Simulation summary

compound, symmetry, functional, result
Y3ScO6, Cmc21, MACE-MPA-0 (machine-learned potential), conventional cell volume (40 atoms) 555.4 Å³
La2YTiO6, P3m1, SevenNet-l3i5 (machine-learned potential), unit cell volume 143.6 Å³; number of formula units Z 1
Ni4Co5, I4/mmm, SevenNet-l3i5 (machine-learned potential), cell volume 192.2 Å³; number of formula units Z 2
MgBaO2, P4/mmm, r²SCAN, unit cell volume (Z = 1) 66.84 Å³
Zr4Ge2CN, P-3m1, HSE06, unit cell volume 127.9 Å³; number of formula units Z 1
SnCu5, R32, AM05, "volume of the unit cell (hexagonal axes, 18 atoms) 232.0 Å³; volume per atom 12.89 Å³"
Cs4FeRuO6, C2, r2SCAN+U, volume of the unit cell (Z = 2) 483.4 Å³
N2H8ReI6, P4/mnc, r2SCAN+rVV10, cell volume (Z = 2) 707.5 Å³
Sn3S5Se, Cm, HSE06+D3, volume of the conventional unit cell 431.9 Å³; number of formula units Z 2
MnCoF8, P-1, r²SCAN, volume of the unit cell 119.2 Å³; number of formula units Z 1
Al5RhSc, P4/mmm, PBEsol, unit cell volume 117.0 Å³; number of formula units Z 1; volume per atom 16.71 Å³
TcNiCdO4, Imma, r2SCAN+U, volume of the unit cell 340.2 Å³; number of formula units Z 4
InCsBr3, R-3, PBEsol, volume of the conventional unit cell (hexagonal axes) 1100 Å³; number of formula units Z 6; volume per atom 36.66 Å³
Cd3Hg3CsGeAs3Se12, R3, r2SCAN+rVV10, volume of the conventional unit cell (hexagonal axes) 1980 Å³; number of formula units Z 3
GaScAs2, P3m1, PET-OMAD-S+D3(BJ) (machine-learned potential), cell volume V 194.6 Å³; number of formula units Z 2; volume per atom 24.32 Å³
ordered Ga0.75Al0.25As0.25Sb0.75, P3m1, HSE06, unit cell volume 220.4 Å³; number of atoms in the cell 8